First-principles data

- Ca₂IrIn₈ (space group P4/mmm): DFT (r2SCAN) mean Bader charge (Ca) 1.29 e, mean Bader charge (Ir) -1.38 e, mean Bader charge (In) -0.15 e
- Cu3(PO4)F3 (space group R3): r2SCAN+U mean Bader charge (Cu) 1.35 e, mean Bader charge (P) 3.85 e, mean Bader charge (O) -1.44 e, mean Bader charge (F) -0.71 e
- calcium pyroborate (space group P2₁/c): DFT (r2SCAN) elastic constant (C11) 124 GPa, elastic constant (C12) 67.0 GPa, elastic constant (C13) 73.3 GPa, elastic constant (C22) 209 GPa, elastic constant (C23) 53.7 GPa, elastic constant (C33) 167 GPa
- CaCrTeO6 (space group P-31c): DFT (r2SCAN) sizes of spin moments (with spin-orbit coupling, Cr) 1.64 μB